- NiCo2CuAl2 in P-4m2, #115: EAM (force field) unit cell volume (Z = 2) 185.0 Å³, volume per atom 15.42 Å³
- alpha-nickel(II) sulfide in P63/mmc, #194: DFT-LDA unit cell volume (Z = 2) 49.98 Å³, volume per atom 12.49 Å³
- Zn3STe2 in Imm2, #44: GGA-PBEsol unit cell volume (Z = 2) 297.1 Å³
- Nb2CN in Imm2: HSE unit cell volume 87.78 Å³, number of formula units Z 2, volume per atom 10.97 Å³
- MoSnO4 in Pmn21, #31: CHGNet 0.3.0 (machine-learned potential) unit cell volume 148.7 Å³, number of atoms in the cell 12
- LiNi2Ga in Fm-3m, #225: GGA-PBE unit cell volume (Z = 4) 185.1 Å³
- Bi2Br3Cl3 in P3: r²SCAN+rVV10 unit cell volume (8 atoms) 233.0 Å³
- La3Co2 in R-3, #148: GGA-PBEsol unit cell volume (hexagonal axes, 45 atoms) 1035 Å³
- LiVPt2 in P4/mmm, #123: GGA-PBEsol unit cell volume 53.26 Å³, number of atoms in the cell 4
- Sn3S2Se in P-3m1, #164: GGA-PBE unit cell volume 155.5 Å³, number of atoms in the cell 6
- In3AlP4 in Pmmm, #47: DFT-LDA unit cell volume 155.8 Å³, number of formula units Z 1
- HfNbTe4 in P-3m1, #164: r²SCAN+rVV10 unit cell volume (6 atoms) 173.2 Å³
- niobium oxide dibromide (NbOBr2) in C2, #5: r²SCAN+rVV10 unit cell volume (16 atoms) 365.4 Å³, volume per atom 22.84 Å³
- NdO(OH) in P21: r²SCAN+rVV10 unit cell volume 99.44 Å³, number of formula units Z 2, volume per atom 12.43 Å³
- MoSi2-type TaNi2: MACE-MPA-0 (machine-learned potential) unit cell volume 80.31 Å³, number of atoms in the cell 6, volume per atom 13.38 Å³
- Cs6AgAuO2 in P-6m2, #187: SevenNet-0+D3(BJ) (machine-learned potential) unit cell volume 368.3 Å³, number of formula units Z 1, volume per atom 36.83 Å³
- GeSi5 in P31m, #157: GGA-PBE unit cell volume 251.9 Å³, number of atoms in the cell 12
- CuFeCl4 in Cmmm, #65: GGA-PBEsol unit cell volume (12 atoms) 241.8 Å³
- Pd2SiGe in Pmc21, #26: GGA-PBE unit cell volume 126.6 Å³, number of formula units Z 2
- Y2PdAl6 in P-3m1: GGA-PBEsol unit cell volume 168.0 Å³, number of atoms in the cell 9
- CrWMo2O6 in R3, #146: r²SCAN+U unit cell volume (hexagonal axes, 30 atoms) 342.6 Å³
- Pt2Si in I4/mmm: RPBE unit cell volume 96.19 Å³, number of formula units Z 2
- NiHfTeO6 in P-31c, #163: r²SCAN+U unit cell volume 209.7 Å³, number of formula units Z 2
- BiB2O3F3 in P1, #1: HSE unit cell volume 120.2 Å³, number of atoms in the cell 9, volume per atom 13.36 Å³